Calculated properties

Au7Sn2C in P-1
functional: r2SCAN meta-GGA
magnetic moment: 0.00 μB/formula unit

monoclinic FeYbGe in C2/m
functional: r2SCAN meta-GGA
net magnetic moment: 0.00 μB/formula unit

monoclinic Nb₃InO₈ in P2₁/m
functional: r2SCAN meta-GGA
net magnetic moment: 0.00 μB per formula unit

orthorhombic Be₂MgSe₃ in Cmc2₁
functional: r²SCAN+rVV10
net magnetic moment: 0.00 μB per formula unit

orthorhombic Fe₂Cs₂O₃Se in Pma2
functional: r2SCAN meta-GGA
total magnetic moment per formula unit: 0.00 μB

Hf5WOs4 in P4/mmm
functional: DFT (PBE)
total spin moment per formula unit: 0.00 μB

orthorhombic GaIrEr in Pnma
functional: r2SCAN meta-GGA
remark: 4f moments left out
net moment per formula unit: 0.00 μB

cubic InZr₃ in Pm-3m
functional: DFT (PBE)
net magnetic moment: 0.00 μB per formula unit

orthorhombic AlMn₅ in Cmmm
functional: r2SCAN meta-GGA
remark: the magnetic order is undecided
net moment per formula unit: 1.97 μB

AuCu3-type Sn₃U
functional: HSE06 hybrid DFT
remark: not the ground state; doubtful
net moment per formula unit: 2.48 μB

rhombohedral GaIr₃Gd₂ in R-3m
functional: r2SCAN meta-GGA
magnetic moment per formula unit: 14.24 μB

tetragonal WMnCl₇ in P4₂/mmc
functional: r²SCAN+rVV10
total magnetic moment: 0.00 μB per formula unit

orthorhombic Mg₂CuO₃ in Immm
functional: r²SCAN+U
magnetic moment: 0.00 μB per formula unit

orthorhombic InRbTeSe in Ima2
functional: r²SCAN+rVV10
net magnetic moment: 0.00 μB/formula unit

hexagonal Li₃As in P6₃/mmc
functional: DFT (PBEsol)
magnetic moment: 0.00 μB/formula unit

orthorhombic Cu₂RaS₂ in Fmmm
functional: r2SCAN meta-GGA
net magnetic moment: 0.00 μB per formula unit